{"compound": "Fe4LuO7Sr", "space_group": "Cc, No. 9", "method": "PBE+U", "conventional cell volume [Å³]": 712.4, "number of atoms in the cell": 52}
{"compound": "1T-PdSe2", "space_group": "P-3m1", "method": "DFT-HSE06", "unit-cell volume [Å³]": 60.81, "number of atoms in the cell": 3}
{"compound": "Al5As6Ga", "space_group": "P-4m2, No. 115", "method": "DFT-PBEsol", "volume of the conventional unit cell [Å³]": 274.7, "number of formula units Z": 1}
{"compound": "Al2BrITe2", "space_group": "Cm, No. 8", "method": "PET-OMat-S+D3(BJ) (machine-learned potential)", "cell volume V [Å³]": 407.4, "number of formula units Z": 2, "volume per atom [Å³]": 33.95}
{"compound": "NbS4W", "space_group": "P-6m2, No. 187", "method": "PBE+D3(BJ)", "cell volume [Å³]": 107.9, "number of atoms in the cell": 6}
{"compound": "anatase-type O2Zr", "space_group": "I41/amd, No. 141", "method": "SCAN", "unit cell volume [Å³]": 171.8, "number of formula units Z": 4}
{"compound": "LaCo2Ge", "space_group": "R-3m", "method": "DFT (LDA)", "unit cell volume (hexagonal axes) [Å³]": 202.2, "number of atoms in the cell": 12}
{"compound": "LiMgSb", "space_group": "P63mc, No. 186", "method": "DFT-HSE06", "volume of the conventional unit cell (6 atoms) [Å³]": 145.4}